Calculated properties

1. Cs2NaAl3F12 in R-3m, (01-12) surface, ending in half a plane of F over F, from the bulk band edges: HSE06 surface ionization energy 10.31 eV
2. CoCuSc$_2$ in No. 225: r2SCAN reflectance at a wavelength of 450 nm 40 %, reflectance at a wavelength of 550 nm 53 %, reflectance at a wavelength of 633 nm 53 %, reflectance at a wavelength of 650 nm 53 %
3. Cu$_5$Mg$_2$Zn in No. 123: r2SCAN PDOS(E$_F$) of copper 3d orbitals per eV per atom of Cu 0.074, PDOS(E$_F$) of zinc 3d orbitals per eV per atom of Zn 0.007
4. PtSc$_4$Zn$_3$ in No. 47: r2SCAN calculated electronic band gap 0.00 eV
5. a-SbTeSe (atomic ratio Sb:Te:Se = 36:31:33): r2SCAN+rVV10 (remark: a learned potential made the glass) ε$_{static}$ 35.8
6. Ti(0001) on LaScO3(001) (orthorhombic perovskite structure): r2SCAN+rVV10 (remark: this method failed a lab check: a work of adhesion's change between two substrates) interfacial cleavage energy 2.40 J/m², work of adhesion (capped at twice the metal surface energy) 2.40 J/m², wetting angle θ 90.2 degrees
7. NaAgF6 in R-3: SevenNet-l3i5 (machine-learned potential) (remark: without LO-TO splitting) ω$_{max}$(Γ) 568 cm⁻¹
8. Hg$_3$Se$_2$Te in No. 36: GAM cell volume per atom 35.0 Å3/atom
9. BiTe$_3$Y in No. 11: r2SCAN+rVV10 F$_{vib}$(50 K) 16 meV atom⁻¹, F$_{vib}$(100 K) 8 meV atom⁻¹, F$_{vib}$(200 K) -24 meV atom⁻¹, F$_{vib}$(298 K) -68 meV atom⁻¹, F$_{vib}$(600 K) -246 meV atom⁻¹, F$_{vib}$(1000 K) -542 meV atom⁻¹
10. wurtzite AlP: r2SCAN root-mean-square displacement of Al along one axis at 298 K 0.084 Å, root-mean-square displacement of P along one axis at 298 K 0.080 Å
11. β-O$_6$P$_2$Zn: r2SCAN ΔH$_f$ -2.20 eV atom⁻¹; vs experimental value: O6P2Zn (phase not stated): formation enthalpy -497.9 kcal/mol, or -2.399 eV/atom (single crystal, 298.15 K)
12. CrRh6In5 in Cmmm: r2SCAN bulk modulus 172 GPa
13. Ag$_2$CdSeSiTe$_3$ in No. 8, electrons as charge carriers: HSE06 + spin-orbit coupling maximum S²σ/τ at 300 K for abs(S) ≥ 100 μV/K 1.3 ×10¹⁰ W/(m K² s), maximum S²σ/τ at 600 K for abs(S) ≥ 100 μV/K 7.1 ×10¹⁰ W/(m K² s), maximum S²σ/τ at 900 K for abs(S) ≥ 100 μV/K 22 ×10¹⁰ W/(m K² s)
14. Ba$_4$Bi$_4$In in No. 137: r2SCAN+rVV10 magnitude of the In quadrupole coupling constant 21.1 MHz, highest In NQR frequency 3.52 MHz, V$_{zz}$(Bi) 52.0 ×10²¹ V/m², EFG asymmetry parameter η at the Bi site 0.16, magnitude of the Bi quadrupole coupling constant 530 MHz, highest Bi NQR frequency 88.2 MHz
15. Nb2GaC in R-3m: HSE06 density of electronic states g(E) within roughly 0.2 eV on either side of the Fermi level 0.342 states/eV per atom, average electron speed at the Fermi level 6.042 10⁵ m/s
16. O$_7$S$_3$Si$_2$Tb$_4$ in No. 141: r2SCAN ⟨V$_{Bader}$⟩(Tb) 14.4 Å³, ⟨V$_{Bader}$⟩(Si) 2.8 Å³, ⟨V$_{Bader}$⟩(O) 13.1 Å³, ⟨V$_{Bader}$⟩(S) 26.3 Å³
17. O$_{12}$Y$_4$Zr$_3$ in No. 2, O self-interstitial: HSE06 (+/0) CTL above the VBM 0.79 eV, (+/0) CTL below the CBM 5.04 eV, (0/2-) CTL above the VBM 2.03 eV, (0/2-) CTL below the CBM 3.79 eV
18. BaSr(SO4)2 in P-3m1: r2SCAN in-plane (ab) hole effective mass 2.1 mₑ
19. Al$_5$MoRu$_6$ in No. 71: r2SCAN worst-axis resistivity scaling figure of merit ρ$_0$ × λ 27.3 ×10⁻¹⁶ Ω m²
20. amorphous La2Si2O7, interstitial Na, mean over sites: HSE06 (remark: this method failed its lab check; a learned potential made the glass; the carrier often lies away from the defect) (+/0) CTL above the VBM 5.01 eV, (+/0) CTL below the CBM 0.82 eV
21. AcFeO$_6$Sb in No. 163: r2SCAN+U (remark: has imaginary modes; without LO-TO splitting) ω$_{max}$(Γ) 691 cm⁻¹
22. orthorhombic RuAs$_2$(010)/rhombohedral LiTaO$_3$(11$\bar{2}$0): r2SCAN+rVV10 with HSE06 band edges hole barrier from RuAs$_2$ into LiTaO$_3$ 3.21 eV, electron barrier from LiTaO$_3$ into RuAs$_2$ -1.04 eV
23. fcc Au(110) contact on trirutile Bi$_2$MgO$_6$(110): r2SCAN+rVV10 with HSE06 band edges (remark: this method failed a lab check: a barrier's change between two metals on one substrate) n-type barrier height -0.865 eV, p-type barrier height 1.93 eV
24. C$_{30}$H$_{26}$Co$_3$O$_{16}$ in No. 2: HSE06 calculated energy band gap of an isolated layer 2.96 eV
25. Ge$_2$OSr$_2$Y$_2$ in No. 139: HSE06 calculated electronic band gap 0.00 eV
26. Br$_6$InK$_2$Rb$_3$ in No. 12: r2SCAN+rVV10 magnitude of the In quadrupole coupling constant 9.71 MHz, highest In NQR frequency 1.58 MHz
27. F$_9$Na$_2$PuRb$_3$ in No. 164: r2SCAN energy separation to the next valence band of the same spin 0.23 eV, energy spacing ΔE between the α- and β-spin valence-band tops 0.44 eV
28. CuNiRhS4 in Imma: r2SCAN rigidity modulus 45.9 GPa, Young's modulus 122 GPa, Poisson ratio (ν) 0.32, mass density 5.18 g/cm^3, bulk modulus of elasticity 116 GPa, universal anisotropy index (5G_V/G$_R$ + K$_V$/K$_R$ − 6) 0.04
29. AlCa$_2$Zn$_2$ in No. 71: r2SCAN magnitude of the Zn quadrupole coupling constant 8.34 MHz, highest Zn NQR frequency 2.31 MHz, V$_{zz}$(Al) 1.56 ×10²¹ V/m², EFG asymmetry parameter η at the Al site 0.10, magnitude of the Al quadrupole coupling constant 5.52 MHz, highest Al NQR frequency 1.65 MHz
30. V$_4$WZr in No. 216, at 6 gigapascals: PBEsol+DMFT largest long-lived d-shell local moment in the paramagnetic state 0.204 μB, highest instantaneous on-site magnetic moment of the d electrons 1.869 μB, mass enhancement m*/m 1.183
31. Al$_2$LaMgPt$_2$ in No. 164, Mn atom occupying a Mg lattice site, 1 in every 6 substituted: rMS-RPBEl (remark: doubtful: it includes the strain energy of another functional's geometry) substitution energy 0.14 eV
32. IrRhSnZn in No. 216: r2SCAN calculated band gap with SOC 0.00 eV